{"compound": "RbHgF5", "space_group": "C2/m", "method": "r2SCAN meta-GGA", "S_vib at 50 K [J/(mol K)]": 44.1, "S_vib at 100 K [J/(mol K)]": 100.1, "S_vib at 200 K [J/(mol K)]": 184.8, "S_vib at 298 K [J/(mol K)]": 243.6, "S_vib at 600 K [J/(mol K)]": 357.7, "S_vib at 1000 K [J/(mol K)]": 445.2}
{"compound": "Cs4CuSb2Br12", "space_group": "C2/m", "method": "r2SCAN+U+rVV10", "energy above the convex hull [meV atom⁻¹]": 0.0, "D(EF) [per eV per atom]": 0.15, "bare linear specific-heat coefficient γb [mJ/(mol K²)]": 6.5, "crystal density [g/cm³]": 4.65, "ΔEf with SOC [eV atom⁻¹]": -1.293}
{"compound": "Ag3Ga3Sn", "space_group": "P63/mmc", "method": "r2SCAN meta-GGA", "energy above the convex hull [meV atom⁻¹]": 120, "energy of cohesion [eV atom⁻¹]": 2.80, "D(EF) [per eV per atom]": 0.42, "bare linear specific-heat coefficient γb [mJ/(mol K²)]": 6.93, "crystal density [g/cm³]": 7.85, "ΔEf with SOC [eV atom⁻¹]": 0.113}
{"compound": "CrBO3", "space_group": "R-3c", "method": "r2SCAN+U", "heat capacity at constant volume (50 K) [J/(mol K)]": 2.5, "heat capacity at constant volume (100 K) [J/(mol K)]": 17.5, "heat capacity at constant volume (200 K) [J/(mol K)]": 51.0, "heat capacity at constant volume (298 K) [J/(mol K)]": 73.0, "heat capacity at constant volume (600 K) [J/(mol K)]": 104.0, "heat capacity at constant volume (1000 K) [J/(mol K)]": 116.0}
{"compound": "ErNi2Ge2", "space_group": "I4/mmm", "method": "r2SCAN meta-GGA", "energy above the convex hull [meV atom⁻¹]": 0.0, "D(EF) [per eV per atom]": 0.60, "bare linear specific-heat coefficient γb [mJ/(mol K²)]": 7.00, "crystal density [g/cm³]": 9.15}
{"compound": "SrRuOsO6", "space_group": "P312", "method": "r2SCAN meta-GGA", "S_vib at 50 K [J/(mol K)]": 16.2, "S_vib at 100 K [J/(mol K)]": 50.4, "S_vib at 200 K [J/(mol K)]": 121.5, "S_vib at 298 K [J/(mol K)]": 182.7, "S_vib at 600 K [J/(mol K)]": 317.7, "S_vib at 1000 K [J/(mol K)]": 426.6}
{"compound": "La2NiPt3Zn4", "space_group": "P-4m2", "method": "r2SCAN meta-GGA", "energy above the convex hull [meV atom⁻¹]": 55, "energy of cohesion [eV atom⁻¹]": 4.29, "D(EF) [per eV per atom]": 0.42, "bare linear specific-heat coefficient γb [mJ/(mol K²)]": 10.0, "crystal density [g/cm³]": 10.49, "ΔEf with SOC [eV atom⁻¹]": -0.732}
{"compound": "WTi2IrO8", "space_group": "Cmm2", "system": "at 10 GPa", "method": "PBEsol+DMFT", "γel [mJ/(mol K²)]": 7.18}
{"compound": "B6P", "space_group": "R-3m", "method": "r2SCAN meta-GGA", "heat capacity at constant volume (50 K) [J/(mol K)]": 0.7, "heat capacity at constant volume (100 K) [J/(mol K)]": 9.1, "heat capacity at constant volume (200 K) [J/(mol K)]": 43.4, "heat capacity at constant volume (298 K) [J/(mol K)]": 79.8, "heat capacity at constant volume (600 K) [J/(mol K)]": 137.9, "heat capacity at constant volume (1000 K) [J/(mol K)]": 159.6}
{"compound": "Ta2VO6", "space_group": "C2/m", "method": "r2SCAN+U", "heat capacity at constant volume (50 K) [J/(mol K)]": 27.0, "heat capacity at constant volume (100 K) [J/(mol K)]": 75.6, "heat capacity at constant volume (200 K) [J/(mol K)]": 136.8, "heat capacity at constant volume (298 K) [J/(mol K)]": 169.2, "heat capacity at constant volume (600 K) [J/(mol K)]": 206.1, "heat capacity at constant volume (1000 K) [J/(mol K)]": 216.9}
{"compound": "RhPt", "space_group": "P4/mmm", "method": "PBEsol+DMFT", "γel [mJ/(mol K²)]": 9.454}
{"compound": "BaCa2C3N6", "space_group": "C2/m", "method": "DFT (PBEsol)", "orientationally averaged electronic relative permittivity εr,∞": 3.458, "average linear thermal expansion coefficient at room temperature [ppm/°C]": 7.206, "thermodynamic Grüneisen parameter γth at room temperature": 0.738, "constant-pressure heat capacity at room temperature [J/(mol K)]": 210.2, "entropy S at T = 298.15 K [J/(mol K)]": 246.6, "directionally averaged long-wavelength refractive index": 1.859}